vanadium oxyphosphate (P2₁/c, monoclinic) / r²SCAN / unit cell volume 326.8 Å³ / number of atoms in the cell 28
VNb2TaO8 (Cmm2) / SevenNet-0 (machine-learned potential) / volume of the conventional unit cell (24 atoms) 290.8 Å³
HfSeTe (P6₃mc, hexagonal) / r2SCAN+D3(BJ) / unit cell volume 168.1 Å³ / number of atoms in the cell 6
beta-silver bismuth selenide / HSEsol / unit cell volume (hexagonal axes) 287.0 Å³ / number of formula units Z 3